Simulation summary

When Ag4Zn2Si2Se3S5 in P1 is calculated with DFT-PBEsol, the shear modulus (Hill average) is 20.44 GPa, the Young's modulus (Hill average) is 55.58 GPa, the highest zone-centre vibration of the computed cell is 502.6 cm⁻¹, the energy of mixing from Ag2ZnSiS4 and Ag2ZnSiSe4 in the Pmn21 structure is -0.038 meV/atom, the Poisson's ratio (Hill average) is 0.360 and the longitudinal speed of sound in a polycrystal is 4.347 km/s. We ran r2SCAN with HSE06 band edges on interstitial Li in Nb2O2(SO4)3 in Pna21 and found that its unpaired electrons (charge +1) is 0.00 and its unpaired electrons (charge 0) is 1. When TiSnPtS4Se2 in Cm is calculated with PBE0, the theoretical band gap is 2.13 eV. We ran r2SCAN+rVV10 on PdSiS3 in C2/m (at 600 K) and found that its frequency below which heat is carried in 100 nm grains (50%) is 82 cm-1 and its frequency below which heat is carried in 100 nm grains (90%) is 196 cm-1. When strontium hexafluoroplumbate (SrPbF6) in P312 is calculated with HSE06+BSE, the binding energy of the lowest direct exciton is 3.044 eV, the energy of the lowest bright exciton is 3.202 eV and the refractive index at 589 nm with excitons is 1.602. When TiCr2NbO8 in C222 (under an applied pressure of 4.5 GPa) is calculated with vdW-DF-cx, the density of states within about 0.4 eV of the Fermi level is 0.284 states/eV per atom, the spin polarisation near the Fermi level is 98.29 % and the largest spin moment on one atom is 2.321 μB. When Cs4NaSnWO3F9 in P2_1/m is calculated with derived from HSE06, and from the study of self-trapping (r2SCAN, with the carrier's self-interaction removed), with any spin-orbit correction, the theoretical band gap, with any spin-orbit shift, less the depth of the self-trapped electron's level is 1.52 eV. We ran evGW0 on Ba2SrTe3 in Immm and found that its theoretical band gap is 3.30 eV. When Ni3HfO5 in P3 is calculated with r2SCAN+U, the density is 7.69 g/cm³ and the energy above competing phases is 70 meV/atom. We ran r2SCAN with HSE06 band edges on a Zr-on-In substitution (Zr_In) in ZnIn2SnP4 in I-42m (under the most favorable growth conditions for the defect) (remark: further charges may be stable) and found that its formation energy with Fermi level in mid gap is 1.85 eV. When FeSnPb in Ima2 (fixed RuSnPb cell) is calculated with DFT-r2SCAN, the theoretical band gap is 0.00 eV. We ran DFT-r2SCAN on Hf2Ni3Zn2 in R-3m and found that its reflectance (450 nm) is 45 %, its reflectance (550 nm) is 47 %, its reflectance (633 nm) is 54 % and its reflectance (650 nm) is 53 %. We ran r2SCAN with HSE06 band edges on interstitial O (O_i) in beta-zinc diphosphate (under the most favorable growth conditions for the defect) (remark: further charges may be stable) and found that its formation energy with Fermi level at valence band top (charge 0) is 3.00 eV, its formation energy with Fermi level at valence band top (charge -1) is 5.28 eV and its formation energy with Fermi level at valence band top (charge -2) is 7.57 eV. We ran mBEEF on a Sb-on-Se substitution (Sb_Se) in MgAgSe2O6 in C2/m (1 in every 6 substituted) (remark: doubtful: the average over energy may be far from the value at the Fermi level itself, and can even change the other way) and found that its density of states within about 0.4 eV of the Fermi level is 0.287 states/eV per atom. When the (0001) surface of NaTaS2 in P63/mmc (another cut) is calculated with DFT-r2SCAN (remark: may be polar), the surface energy is 1.07 J/m². When spinel zinc aluminum selenide is calculated with DFT-r2SCAN, the electron Frohlich coupling is 0.641, the electron polaron binding is 27 meV, the electron polaron mass is 0.48 m_e, the hole Frohlich coupling is 0.866, the hole polaron binding is 36 meV and the hole polaron mass is 0.64 m_e. We ran r2SCAN+rVV10 on rhombohedral BaSiF6(11-20) with an α-Al(110) overlayer (remark: this method failed a lab check: work of separation) and found that its work of separation is 0.264 J/m². We ran r2SCAN+rVV10 on Ca2(O2)Br2 in C2/m and found that its exfoliation energy is 12.1 meV/Å², its exfoliation energy is 28 meV/atom, its layer ionisation energy is 7.77 eV and its layer electron affinity is 4.42 eV. When Ba3InP in C2/m is calculated with r2SCAN+rVV10, the resistivity times mean free path along worst axis is 323 ×10⁻¹⁶ Ω m² and the spin polarisation of current is 25 %. When HoPd5Al2 in I4/mmm is calculated with r2SCAN+rVV10, the work of adhesion to Cu(001) by r2SCAN+rVV10 is 3.05 J/m². We ran DFT-r2SCAN on AlF3 in Cmcm and found that its rms displacement along one axis at 0 K (Al) is 0.042 Å and its rms displacement along one axis at 0 K (F) is 0.058 Å. When Hf2TiBi2 in Cmc2_1 is calculated with DFT-r2SCAN, the volume is 22.6 Å³ per atom. When CsRbGeOSeS in C2/m is calculated with r2SCAN+rVV10, the electron mass (at 4° from a) is 0.32 m_e, the electron mass (at 4° from the normal to the ab plane) is 0.41 m_e and the electron mass (along b) is 0.67 m_e. When Cs4Au2AsP in Amm2 (-2.4% [100] uniaxial strain) is calculated with M06, the theoretical smallest direct gap is 2.111 eV. We ran DFT-r2SCAN on Hf3TiSb2P2 in P3m1 and found that its shear modulus is 74.8 GPa, its Young's modulus is 187 GPa, its Poisson ratio is 0.25, its density is 9.26 g/cm³, its hydrostatic bulk modulus is 125 GPa and its universal anisotropy index is 0.76. We ran rev-vdW-DF2 on PdS2Br6 in P-1 (under an applied pressure of 4 GPa) and found that its volume is 24.1 Å³ per atom. When Na2Ni2TiS4 in C2/m is calculated with DFT-HSE06, the sizes of the largest moments within atomic spheres (Ni) is 1.19 μB, the sizes of the largest moments within atomic spheres (Ti) is 0.63 μB and the sizes of the largest moments within atomic spheres (S) is 0.12 μB. When RbCuNpS3 in Cmcm is calculated with DFT-r2SCAN, the mean Bader charge (Rb) is 0.84 e, the mean Bader charge (Cu) is 0.46 e, the mean Bader charge (Np) is 2.00 e and the mean Bader charge (S) is -1.10 e. We ran DFT-r2SCAN on CdGaPS in R3m (remark: signs depend on the cell's orientation) and found that its second-harmonic coefficient (d33) is 41.8 pm/V, its second-harmonic coefficient (d22) is -26.3 pm/V and its second-harmonic coefficient (d31) is -16.1 pm/V. We ran r2SCAN+D3(BJ)-ATM+SOC on La2AgAl7 in P-4m2 and found that its density of states within about 0.4 eV of the Fermi level is 0.324 states/eV per atom. We ran DFT-HSE06 on B on Si's site next to a vacancy of N in beta-Si3N4 in P63/m (remark: B_Si–v_N(-2) has rearranged away from the named sites) and found that its metastable transition level above valence band (-1/-2) is 4.53 eV and its metastable transition level below conduction band (-1/-2) is 1.25 eV. We ran DFT-r2SCAN on PrCo2Ge2 in I4/mmm and found that its mean Bader basin volume (Pr) is 19.6 Å³, its mean Bader basin volume (Co) is 13.9 Å³ and its mean Bader basin volume (Ge) is 18.5 Å³.